First-principles data

At the r2SCAN+rVV10 level, the actinium rhodium bromide Ac2RhBr (R-3m, rhombohedral) shows a N(EF) of 0.20 per eV per atom.
At the r2SCAN+U level, the calcium lanthanum manganese oxide Ca2LaMn2O7 (Cmcm, orthorhombic) shows a N(EF) of 0.049 per eV per atom.